{"compound": "Pa2I8Cl", "space_group": "C2/m", "method": "r2SCAN+rVV10", "electron effective mass along a direction 21° from [001] [mₑ]": 0.96, "m_e* (20° from [101]) [mₑ]": 3.2}
{"compound": "BiTeO4", "space_group": "C2", "system": "neutral O vacancy, site 4c at 0.07 0.77 0.41, O-rich", "method": "r²SCAN", "energy of formation [eV]": 1.80}
{"compound": "Cs2BaNpF8", "space_group": "I-4m2", "method": "r²SCAN", "electron DOS mass m_de [mₑ]": 37, "effective density of states in the conduction band at room temperature [cm^-3]": 5.6e+21, "energy of the next same-spin conduction band above the lowest conduction band [eV]": 0.00, "energy separation to the opposite-spin conduction band minimum [eV]": 0.99, "hole DOS effective mass [mₑ]": 36, "effective density of states in the valence band at room temperature [cm^-3]": 5.4e+21}
{"compound": "ZnSbAs2", "space_group": "Cm", "method": "LDA", "volume [Å^3/atom]": 21.3}
{"compound": "Imma BaPbO3(110) on I41/amd YVO4(110)", "method": "r2SCAN+rVV10 with HSE06 band edges", "VBO (BaPbO3 − YVO4) [eV]": 0.929, "CBO (BaPbO3 − YVO4) [eV]": -3.01}
{"compound": "Ta14WSn", "space_group": "Cmmm", "method": "r²SCAN", "n(Sn 5p) per atom summed over filled states": 3.0, "Sn 5p-band center vs. E_F (occupied states) [eV]": -3.74}
{"compound": "hexagonal antiperovskite Ba3SbN", "method": "r2SCAN+rVV10 shifted to the HSE06 gap", "calculated absorption onset energy minus bandgap [eV]": 0.24, "threshold energy for direct absorption of 10 per micrometer [eV]": 2.02, "direct-transition absorption coefficient α(589 nm) [per μm]": 12, "maximum theoretical PV efficiency for a 0.5-micrometer-thick absorber (direct absorption only) [%]": 24.5}
{"compound": "Hf8Co3Pd", "space_group": "C222", "method": "r²SCAN", "total spin moment (SOC included) [μB per formula unit]": 0.77}
{"compound": "CaZn2WO6", "space_group": "R3", "method": "r2SCAN+D3(BJ)", "volume [Å^3/atom]": 11.8}
{"compound": "Nb4Zr2C3P3", "space_group": "C2/c", "method": "r²SCAN", "⟨V_Bader⟩(Zr) [Å^3]": 11.9, "⟨V_Bader⟩(Nb) [Å^3]": 12.5, "⟨V_Bader⟩(C) [Å^3]": 12.8, "⟨V_Bader⟩(P) [Å^3]": 19.7}
{"compound": "Ba2AuO2Br", "space_group": "R-3m", "method": "GGA-PBEsol", "remark": "doubtful", "hole effective mass m_h* harmonically averaged over directions [mₑ]": 3.966}
{"compound": "Li3SbO4 (lithium orthoantimonate)", "space_group": "P2/c", "method": "r²SCAN", "hole effective mass along a direction 9° from [101] [mₑ]": 1.4, "b-axis hole effective mass [mₑ]": 5.0, "hole effective mass along a direction 9° from [10−1] [mₑ]": 6.8}
{"compound": "HfCdBi2O6", "space_group": "R3", "method": "HSE06", "calculated bandgap energy [eV]": 4.14}
{"compound": "CuPbAsO4", "space_group": "P-1", "system": "(111) facet", "method": "r2SCAN+U", "surface energy γ [J m-2]": 0.34}
{"compound": "Cu4AgF7", "space_group": "Imm2", "method": "r²SCAN", "pressure derivative of the band gap [meV/GPa]": -28.1, "calculated V(dE_g/dV) [eV]": 1.43, "calculated volume deformation potential of the minimum direct band gap [eV]": 1.19, "d ln μ/d ln V of the magnetic moment μ": 0.83, "K [GPa]": 50.7}
{"compound": "ordered Sr0.75Ca0.25VO3", "space_group": "P2/m", "method": "r2SCAN+U", "formation energy relative to the convex hull [meV atom⁻¹]": 32, "crystal density [g/cm³]": 5.11}
{"compound": "Sm3IrO7", "space_group": "Pm", "method": "r2SCAN shifted to the HSE06 gap", "zero-frequency electronic refractive index": 2.36, "ε_inf": 5.55, "index of refraction at 589 nm": 2.43, "double refraction at long wavelengths": 0.149, "birefringence Δn at 589 nm": 0.238, "threshold energy for direct absorption of 1 per micrometer [eV]": 1.58}
{"compound": "Cu2CaSiS4", "space_group": "I-42m", "system": "+0.8% uniaxial strain along [100]", "method": "r²SCAN", "volume [Å^3/atom]": 19.6}
{"compound": "VKCl2F2", "space_group": "Cmmm", "method": "r2SCAN+U", "mean combined spin moment of each V atom and the polarization it induces [μ_B]": 2}
{"compound": "Ca2ZnSbP", "space_group": "P21/m", "method": "r2SCAN+rVV10", "unsigned quadrupole coupling constant (QCC) of Sb [MHz]": 53.5, "maximum antimony nuclear quadrupole resonance (NQR) frequency [MHz]": 14.6, "electric field gradient V_zz at P [×10²¹ V/m²]": 3.53, "P-site field-gradient asymmetry parameter": 0.70}
{"compound": "CdCuLa2As2O2", "space_group": "P-4m2", "method": "r²SCAN", "resistivity–mean free path product along the worst axis [×10⁻¹⁶ Ω m²]": 622}
{"compound": "Ca2InNbO6", "space_group": "P21/c", "system": "electrons", "method": "HSE06+SOC", "thermopower at room temperature for a doping level of 1e+18 cm⁻³ [uV/K]": -501, "thermopower at room temperature for a doping level of 1e+19 cm⁻³ [uV/K]": -308, "thermopower at room temperature for a doping level of 1e+20 cm⁻³ [uV/K]": -152, "thermopower at room temperature for a doping level of 1e+21 cm⁻³ [uV/K]": -63}
{"compound": "C16H8Br2N2", "space_group": "Cc", "method": "r2SCAN+rVV10 shifted to the HSE06 gap", "589 nm refractive index for polarization 43° off the c-axis": 1.57, "n (λ = 589 nm, E at 31° to a)": 2.28, "refractive index at 589 nm for light polarized along b": 2.62}
{"compound": "Mg2Te2O7", "space_group": "Cm", "system": "at 300 K", "method": "r²SCAN", "phononic part of the thermal conductivity for heat flow along the crystallographic a axis [W/(m K)]": 4.5, "κ_lat (b axis) [W/(m K)]": 3.2, "lattice thermal conductivity along the c axis [W/(m K)]": 3.0}